First-principles data

[r2SCAN with HSE06 band edges] HfZrO4 (P21), Ce on Zr's site, in the growth that favours it most: energy of defect formation with the Fermi level at the gap centre = 0.61 eV
[r2SCAN with HSE06 band edges] kotoite-type trimagnesium diborate, C-for-O substitution (C_O), site 4g at 0.25 0.68 0, in the growth that favours it most (remark: further charges may be stable): energy of defect formation with the Fermi level at the gap centre = 3.96 eV
[r2SCAN+rVV10 with HSE06 band edges] AgMg2InSe4 (I-42m), Mg vacancy, in the growth that favours it most (remark: further charges may be stable): energy of defect formation with the Fermi level at the gap centre = 1.57 eV
[r2SCAN+rVV10 with HSE06 band edges] RbI3 (Pnma), Rb vacancy, in equilibrium with the phases into which the crystal would decompose: energy of defect formation with the Fermi level at the gap centre = 0.46 eV